First-principles data

1. MoTeSe in Pnma: r²SCAN+rVV10, harmonic ratio of the lowest phonon gap's upper edge to its lower (1 if there is no gap) by r2SCAN 1.09, zero-point energy by r2SCAN 33.5 meV per atom, vibrational entropy at 298 K by r2SCAN 96.3 J/(mol K)
2. La2CuGe2 in C2/m: DFT (r2SCAN) energy above hull 46 meV/atom, cohesive energy 4.69 eV/atom, states at Fermi level 0.23 per eV per atom, unenhanced Sommerfeld coefficient 2.70 mJ/(mol K²), density 6.76 g/cm³
3. Sc3TiN4 in Cmmm: DFT (r2SCAN) energy above hull 3 meV/atom, cohesive energy 6.61 eV/atom, states at Fermi level 0.18 per eV per atom, unenhanced Sommerfeld coefficient 3.28 mJ/(mol K²), density 4.59 g/cm³
4. CdTeSe in #198, element: Te: r²SCAN+rVV10, harmonic, at constant volume harmonic heat capacity at 298 K by r2SCAN 72.9 J/(mol K)
5. Ni$_{2}$MgSi in #62: DFT (r2SCAN) energy above hull 88 meV/atom, cohesive energy 4.34 eV/atom, states at Fermi level 0.37 per eV per atom, unenhanced Sommerfeld coefficient 3.48 mJ/(mol K²), density 5.39 g/cm³
6. Pt$_{2}$Ga$_{3}$ with 4 of 8 Pt atoms replaced by Ag and 2 of 12 Ga atoms by Al: DFT (r2SCAN) (remark: it fails the test of stability) volume change on forming from the elements -2.57 %, heat of formation -0.332 eV/atom, energy above competing phases 0.10 eV/atom
7. Sc2ZrCu3Al3 in Amm2: DFT (r2SCAN) energy above hull 1 meV/atom, cohesive energy 4.51 eV/atom, states at Fermi level 0.50 per eV per atom, unenhanced Sommerfeld coefficient 10.62 mJ/(mol K²), density 5.05 g/cm³
8. Ti4Ag9C3 in R-3m: r²SCAN, harmonic ratio of the lowest phonon gap's upper edge to its lower (1 if there is no gap) by r2SCAN 1.05, zero-point energy by r2SCAN 45.4 meV per atom, vibrational entropy at 298 K by r2SCAN 510 J/(mol K)
9. non-crystalline Se-Te-Ge (40 at.% Te and 8 at.% Ge, balance Se): r²SCAN+rVV10 (remark: a learned potential made the glass) vibrational entropy at 300 K 5.60 k_B per atom, zero-point energy 21.6 meV/atom
10. ScPd in Pm-3m: PET-OMAD-S (machine-learned potential) mean linear thermal expansion coefficient at 300 K 15.04 10⁻⁶/K, mean Grüneisen parameter at 300 K 2.237, heat capacity at constant pressure at 300 K 49.22 J/(mol K), entropy at 298.15 K 78.38 J/(mol K)
11. IrMgLa in #62: DFT (r2SCAN) energy above hull 0.0 meV/atom, cohesive energy 4.91 eV/atom, states at Fermi level 0.49 per eV per atom, unenhanced Sommerfeld coefficient 3.45 mJ/(mol K²), density 8.78 g/cm³, formation energy with spin-orbit coupling -0.633 eV/atom
12. Pt$_{2}$CoSc$_{3}$ in #123, +1.5% (001) biaxial strain, out-of-plane dimension fixed: PBEsol+DMFT electronic heat capacity coefficient γ 17.070 mJ/(mol K²)